Calculated properties

With r2SCAN, we obtain for Zn3Ga4Al2 (P3m1) an interband ε2 (0.5 eV) of 255, an interband ε2 (0.75 eV) of 162, an interband ε2 (1 eV) of 93, an interband ε2 (1.25 eV) of 52, an interband ε2 (1.5 eV) of 33 and an interband ε2 (2 eV) of 15.

With r2SCAN, we obtain for La3Mg2Pd4 (C2/m) an interband ε2 (3 eV) of 9.2 and an interband ε2 (5 eV) of 6.8.

With r2SCAN, we obtain for GaZn<sub>3</sub>Pd<sub>4</sub>La<sub>2</sub> (P-4m2) an interband ε2 (0.5 eV) of 96, an interband ε2 (0.75 eV) of 55, an interband ε2 (1 eV) of 40, an interband ε2 (1.25 eV) of 23, an interband ε2 (1.5 eV) of 19 and an interband ε2 (2 eV) of 14.

With r2SCAN, we obtain for Pd<sub>3</sub>CaSr<sub>2</sub>As<sub>4</sub> (P-4m2) an interband ε2 (3 eV) of 7.0 and an interband ε2 (5 eV) of 6.8.